Within DFT-PBEsol, Al3Mg5 (space group Amm2) (remark: doubtful) is found to have an elastic Debye temperature of 416.9 K.
Within DFT-PBEsol, AlCoCuTi (space group P4mm) is found to have an elastic Debye temperature of 474.8 K.
Within PET-OMAD-S (machine-learned potential), O8Sn3W (space group Immm) is found to have an elastic Debye temperature of 453.1 K.
HfSiC2 (space group P3m1) was studied in DFT (LDA), where its elastic Debye temperature equals 417.7 K.
Within DFT-PBEsol, AlGa2N3 (space group P3m1) is found to have an elastic Debye temperature of 682.9 K.
wulfenite (lead molybdenum oxide) was studied in DFT-PBEsol, where its elastic Debye temperature equals 267.5 K. Experiment gives it a Debye temperature of 190 K (scheelite, from elastic constants).
defect chalcopyrite cadmium gallium telluride was studied in DFT-PBEsol, where its elastic Debye temperature equals 182.7 K.
Within DFT-PBE, In3GaSb4 (space group Cm) is found to have an elastic Debye temperature of 197.7 K.
Within DFT-PBEsol, nickeline (NiAs) (space group P63/mmc) (at 2 GPa) is found to have an elastic Debye temperature of 364.9 K.
Within DFT-PBEsol, C3Nb2Ti (space group Immm) is found to have an elastic Debye temperature of 828.9 K.
C2NbZr (space group P-3m1) was studied in DFT-PBEsol, where its elastic Debye temperature equals 638.9 K.
Within DFT-PBEsol, CdO4Sr3 (space group Pm-3m) is found to have an elastic Debye temperature of 423.0 K.